| crystal | space group | experiment | method | remark | result |
|---|---|---|---|---|---|
| La8Ge3SbTe4 | R-3m, #166 | - | r2SCAN+rVV10 | - | theoretical density 6.17 g/cm³; E_compound − E_competing phases -1 meV/atom; cohesive energy of the solid 5.24 eV per atom; N(EF) 0.20 per eV per atom |
| a-(Ta2O5)0.708(La2O3)0.179(ZnO)0.113 | - | - | r2SCAN+rVV10 | a learned potential made the glass | density (d) 7.425 g/cm³; modulus of elasticity 79.805 GPa; average number of nearest neighbors per cation 5.956; avg. bond length 2.099 angstrom; formation energy per atom -3.128 eV per atom |
| a-(Ta2O5)0.29(SiO2)0.387(HfO2)0.323 | - | - | r2SCAN+rVV10 | a learned potential made the glass | density (d) 6.245 g/cm³; modulus of elasticity 81.633 GPa; average number of nearest neighbors per cation 5.144; avg. bond length 1.908 angstrom; formation energy per atom -3.146 eV per atom |
| intermetallic Mg2Zr2Sc | I4/mmm, #139 | - | DFT-r2SCAN | - | theoretical density 4.022 g/cm³; ⟨dNN⟩ 3.158 angstrom; unit cell dimension a 3.186 angstrom; unit cell dimension c 22.45 angstrom; ⟨dNN⟩ (Zr site, 12-fold coordination) 3.194 angstrom |
| RbAgC2N2 | R-3m, #166 | - | DFT-r2SCAN | - | theoretical density 2.526 g/cm³; ⟨dNN⟩ 1.615 angstrom; unit cell dimension a 4.426 angstrom; unit cell dimension c 28.52 angstrom; ⟨dNN⟩ (Rb site, 6-fold coordination) 2.993 angstrom |
| amorphous As46Ge21Se33 | - | - | r2SCAN+rVV10 | a learned potential made the glass | mass per unit volume 4.57 g/cm³ |
| intermetallic W4Re | I4/mmm, #139 | - | DFT-PBEsol | - | theoretical density 19.78 g/cm³; E_compound − E_competing phases 50 meV/atom; N(EF) 0.73 per eV per atom |
| a-Ge20Sb31S49 | - | - | r2SCAN+rVV10 | a learned potential made the glass | density (d) 4.150 g/cm³; modulus of elasticity 25.009 GPa; mean number of nearest neighbours 2.740; avg. bond length 2.474 angstrom; formation energy per atom -0.154 eV per atom |
| YRu2P2 | I4/mmm | - | DFT-PBEsol | - | theoretical density 7.689 g/cm³; ⟨dNN⟩ 2.478 angstrom; unit cell dimension a 4.007 angstrom; unit cell dimension c 9.494 angstrom; ⟨dNN⟩ (Y site, 16-fold coordination) 3.089 angstrom |
| LaCuO3 | C2/c | - | r2SCAN+U | - | theoretical density 5.96 g/cm³; E_compound − E_competing phases 37 meV/atom |
| Fe3SnSi | P-6m2 | - | DFT-r2SCAN | - | theoretical density 7.20 g/cm³; E_compound − E_competing phases 166 meV/atom; cohesive energy of the solid 4.39 eV per atom; N(EF) 0.49 per eV per atom |
| KNiSbO4 | Cm, #8 | - | r2SCAN+U | - | theoretical density 4.66 g/cm³; E_compound − E_competing phases 38 meV/atom |
| ordered RuSe0.5S1.5 | P2_1, #4 | - | DFT-r2SCAN | - | theoretical density 6.69 g/cm³; E_compound − E_competing phases 25 meV/atom; cohesive energy of the solid 4.62 eV per atom |
| AgGeSiP3 | Cc, #9 | - | r2SCAN+rVV10 | - | theoretical density 4.19 g/cm³; E_compound − E_competing phases 33 meV/atom; cohesive energy of the solid 3.86 eV per atom |
| intermetallic Mn2NiSn3 | Cmmm, #65 | - | DFT-r2SCAN | - | theoretical density 7.61 g/cm³ |
| K3V3O8 | P-3m1 | - | r2SCAN+rVV10 | - | theoretical density 3.33 g/cm³; E_compound − E_competing phases -18 meV/atom; cohesive energy of the solid 5.47 eV per atom |
| intermetallic Rh3Bi2 | C2/m, #12 | - | r2SCAN+rVV10 | - | theoretical density 11.93 g/cm³; E_compound − E_competing phases 461 meV/atom; cohesive energy of the solid 4.17 eV per atom; N(EF) 0.80 per eV per atom |
| a-(SiO2)0.95(CaO)0.05 | - | - | r2SCAN+rVV10 | a learned potential made the glass | mass per unit volume 2.34 g/cm³ |
| intermetallic Sc2HfIr4Al | R-3m, #166 | - | DFT-PBEsol | - | theoretical density 13.97 g/cm³; E_compound − E_competing phases 45 meV/atom; N(EF) 0.79 per eV per atom |
| La13CoPdBi10Te3 | R3, #146 | - | DFT-r2SCAN | - | theoretical density 7.64 g/cm³; E_compound − E_competing phases 65 meV/atom; cohesive energy of the solid 4.51 eV per atom; N(EF) 0.35 per eV per atom |
| ScNbNi2Sn2 | R3m | - | DFT-r2SCAN | - | theoretical density 7.48 g/cm³; E_compound − E_competing phases -105 meV/atom; cohesive energy of the solid 4.96 eV per atom |
| PbCdF6 (lead cadmium fluoride) | R-3, #148 | - | DFT-r2SCAN | - | theoretical density 5.77 g/cm³; E_compound − E_competing phases -21 meV/atom; cohesive energy of the solid 3.39 eV per atom |
| Y2TaTe5 | Pnma | - | r2SCAN+rVV10 | - | theoretical density 7.37 g/cm³; E_compound − E_competing phases 133 meV/atom; cohesive energy of the solid 4.77 eV per atom; N(EF) 0.07 per eV per atom |
| Sr2WO4S | P-1, #2 | - | DFT-r2SCAN | - | theoretical density 5.04 g/cm³; E_compound − E_competing phases 64 meV/atom; cohesive energy of the solid 5.95 eV per atom |
| intermetallic Mg4Rh2NiAu | R-3m, #166 | - | DFT-r2SCAN | - | theoretical density 7.782 g/cm³; ⟨dNN⟩ 2.629 angstrom; unit cell dimension a 4.383 angstrom; unit cell dimension c 21.50 angstrom; ⟨dNN⟩ (Ni site, 8-fold coordination) 2.649 angstrom |
| intermetallic Ce3Tl | Pm-3m, #221 | - | DFT-r2SCAN | - | theoretical density 8.79 g/cm³ |
| intermetallic LaCuSn | P6_3/mmc, #194 | - | DFT-r2SCAN | - | theoretical density 7.06 g/cm³; E_compound − E_competing phases -50 meV/atom; cohesive energy of the solid 4.36 eV per atom; N(EF) 0.17 per eV per atom |
| ordered FeGa0.5Al0.5 | Pmmm, #47 | - | DFT-r2SCAN | - | theoretical density 6.67 g/cm³ |
| CaFeSbO5 | C2/c, #15 | - | r2SCAN+U | elastically unstable | theoretical density 4.73 g/cm³ |
| amorphous Si56Al30P14 oxide | - | - | r2SCAN+rVV10 | a learned potential made the glass | mass per unit volume 2.35 g/cm³ |
| a-Sb29Se33S38 | - | - | r2SCAN+rVV10 | - | mass per unit volume 4.30 g/cm³ |
| AgHgSI | P2_12_12_1, #19 | AgHgSI (low-temperature orthorhombic): density = 6.68 g/cm³ (X-ray density) | r2SCAN+rVV10 | - | theoretical density 6.73 g/cm³; E_compound − E_competing phases -7 meV/atom; cohesive energy of the solid 2.37 eV per atom |